Calculated properties

Q: What does r²SCAN+rVV10 give for Ba5Nb2O9(O2) [C2/c]?
A: The cell volume V is 1147 Å³, the number of atoms in the cell is 72 and the volume per atom is 15.93 Å³.

Q: What does GGA-PBEsol give for cadmium mercury telluride (Cd₃HgTe₄) [No. 25]?
A: The cell volume V is 272.1 Å³ and the number of formula units Z is 1.

Q: What does r²SCAN+rVV10 give for scandium aluminum niobium telluride (ScAlNb₂Te₆) [No. 44]?
A: The cell volume V (80 atoms) is 2258 Å³ and the volume per atom is 28.22 Å³.

Q: What does MEAM (force field) give for intermetallic CoPt₅ [No. 65]?
A: The cell volume V is 174.9 Å³ and the number of formula units Z is 2.